Simulation summary

## Ca5Mg4Ga (space group P4/mmm)
DFT (r2SCAN) results
400–700 nm absorption cross section per volume of a sphere in water in the small-particle limit: 33 μm²/μm³
700–1350 nm absorption cross section per volume of a sphere in water in the small-particle limit: 6.9 μm²/μm³

## HfY3As4 (space group Cmmm)
DFT (r2SCAN) results
400–700 nm absorption cross section per volume of a sphere in water in the small-particle limit: 11 μm²/μm³
700–1350 nm absorption cross section per volume of a sphere in water in the small-particle limit: 8.5 μm²/μm³

## Zn3Pd2Ca (space group P6/mmm)
DFT (r2SCAN) results
400–700 nm absorption cross section per volume of a sphere in water in the small-particle limit: 30 μm²/μm³
700–1350 nm absorption cross section per volume of a sphere in water in the small-particle limit: 3.8 μm²/μm³

## Zr2RhCu (space group Amm2)
DFT (r2SCAN) results
400–700 nm absorption cross section per volume of a sphere in water in the small-particle limit: 15 μm²/μm³
700–1350 nm absorption cross section per volume of a sphere in water in the small-particle limit: 4.9 μm²/μm³

## Ga2Zn2Sr (space group I4/mmm)
DFT (r2SCAN) results
400–700 nm absorption cross section per volume of a sphere in water in the small-particle limit: 18 μm²/μm³
700–1350 nm absorption cross section per volume of a sphere in water in the small-particle limit: 4.8 μm²/μm³

## ZrTiCu (space group P4/mmm)
DFT (r2SCAN) results
400–700 nm absorption cross section per volume of a sphere in water in the small-particle limit: 15 μm²/μm³
700–1350 nm absorption cross section per volume of a sphere in water in the small-particle limit: 3.8 μm²/μm³

## RuNiMg2As2 (space group Ibam)
DFT (r2SCAN) results
400–700 nm absorption cross section per volume of a sphere in water in the small-particle limit: 14 μm²/μm³
700–1350 nm absorption cross section per volume of a sphere in water in the small-particle limit: 9.7 μm²/μm³

## RuNiScY (space group P4mm)
DFT (r2SCAN) results
400–700 nm absorption cross section per volume of a sphere in water in the small-particle limit: 18 μm²/μm³
700–1350 nm absorption cross section per volume of a sphere in water in the small-particle limit: 5.8 μm²/μm³

## PdMo4Ta5 (space group P4/mmm)
DFT (r2SCAN) results
400–700 nm absorption cross section per volume of a sphere in water in the small-particle limit: 12 μm²/μm³
700–1350 nm absorption cross section per volume of a sphere in water in the small-particle limit: 3.9 μm²/μm³

## Mo2Nb (space group I4/mmm)
DFT (r2SCAN) results
400–700 nm absorption cross section per volume of a sphere in water in the small-particle limit: 9.8 μm²/μm³
700–1350 nm absorption cross section per volume of a sphere in water in the small-particle limit: 3.8 μm²/μm³

## RbAlSi (space group P4/nmm)
DFT (r2SCAN) results
400–700 nm absorption cross section per volume of a sphere in water in the small-particle limit: 7.8 μm²/μm³
700–1350 nm absorption cross section per volume of a sphere in water in the small-particle limit: 3.0 μm²/μm³

## Ga3FeLa (space group Pm-3m)
DFT (r2SCAN) results
400–700 nm absorption cross section per volume of a sphere in water in the small-particle limit: 12 μm²/μm³
700–1350 nm absorption cross section per volume of a sphere in water in the small-particle limit: 4.2 μm²/μm³

## Zn4Sr3 (space group Cmcm)
DFT (r2SCAN) results
400–700 nm absorption cross section per volume of a sphere in water in the small-particle limit: 27 μm²/μm³
700–1350 nm absorption cross section per volume of a sphere in water in the small-particle limit: 5.6 μm²/μm³

## Al16Pt9La2 (space group Immm)
DFT (r2SCAN) results
400–700 nm absorption cross section per volume of a sphere in water in the small-particle limit: 18 μm²/μm³
700–1350 nm absorption cross section per volume of a sphere in water in the small-particle limit: 5.8 μm²/μm³

## InZn3Au4 (space group Pmma)
DFT (r2SCAN) results
400–700 nm absorption cross section per volume of a sphere in water in the small-particle limit: 9.8 μm²/μm³
700–1350 nm absorption cross section per volume of a sphere in water in the small-particle limit: 2.6 μm²/μm³

## Sn6Fe6Zr (space group P6/mmm)
DFT (r2SCAN) results
400–700 nm absorption cross section per volume of a sphere in water in the small-particle limit: 11 μm²/μm³
700–1350 nm absorption cross section per volume of a sphere in water in the small-particle limit: 4.0 μm²/μm³

## MgZr3NiIr2Al2 (space group Amm2)
DFT (r2SCAN) results
400–700 nm absorption cross section per volume of a sphere in water in the small-particle limit: 14 μm²/μm³
700–1350 nm absorption cross section per volume of a sphere in water in the small-particle limit: 4.5 μm²/μm³

## Zr6PtN4 (space group Cmcm)
DFT (r2SCAN) results
400–700 nm absorption cross section per volume of a sphere in water in the small-particle limit: 24 μm²/μm³
700–1350 nm absorption cross section per volume of a sphere in water in the small-particle limit: 4.6 μm²/μm³

## AuCu5 (space group Amm2)
DFT (r2SCAN) results
400–700 nm absorption cross section per volume of a sphere in water in the small-particle limit: 23 μm²/μm³
700–1350 nm absorption cross section per volume of a sphere in water in the small-particle limit: 3.4 μm²/μm³

## Zn4Ga (space group C2/m)
DFT (r2SCAN) results
400–700 nm absorption cross section per volume of a sphere in water in the small-particle limit: 5.7 μm²/μm³
700–1350 nm absorption cross section per volume of a sphere in water in the small-particle limit: 2.5 μm²/μm³

## Au3PdMg4 (space group R-3m)
DFT (r2SCAN) results
400–700 nm absorption cross section per volume of a sphere in water in the small-particle limit: 13 μm²/μm³
700–1350 nm absorption cross section per volume of a sphere in water in the small-particle limit: 2.3 μm²/μm³

## Sn2InSe4 (space group I-42d)
r2SCAN+rVV10 results
400–700 nm absorption cross section per volume of a sphere in water in the small-particle limit: 10 μm²/μm³
700–1350 nm absorption cross section per volume of a sphere in water in the small-particle limit: 2.9 μm²/μm³

## Al12Ga2Zn5 (space group Immm)
DFT (r2SCAN) results
400–700 nm absorption cross section per volume of a sphere in water in the small-particle limit: 4.0 μm²/μm³
700–1350 nm absorption cross section per volume of a sphere in water in the small-particle limit: 1.4 μm²/μm³

## Sn4Mg (space group I4/mmm)
DFT (r2SCAN) results
400–700 nm absorption cross section per volume of a sphere in water in the small-particle limit: 11 μm²/μm³
700–1350 nm absorption cross section per volume of a sphere in water in the small-particle limit: 3.0 μm²/μm³